{"compound": "TiSe2", "space_group": "P2_1/c, no. 14", "method": "DFT-r2SCAN", "volume of the unit cell [Å³]": 252.4, "number of formula units Z": 4, "volume per atom [Å³]": 21.03}
{"compound": "Mg3Rh3In2", "space_group": "Pmmm, no. 47", "method": "DFT-r2SCAN", "volume of the unit cell (8 atoms) [Å³]": 133.7}